Simulation summary

| crystal | symmetry | system | method | mean atomic volume [Å^3/atom] |
|---|---|---|---|---|
| Cd3Ge2Te3Se2 | R3m, No. 160 | - | r2SCAN+rVV10 | 29.0 |
| Sc3O | P6322, No. 182 | - | MS0 | 18.3 |
| SnTe0.733Sb0.267 | Fm-3m, No. 225 | disordered solid solution | r2SCAN+rVV10 | 30.5 |
| Cr(HSeO3)(SeO3)·2H2O | Pc, No. 7 | - | r2SCAN+U+rVV10 | 10.6 |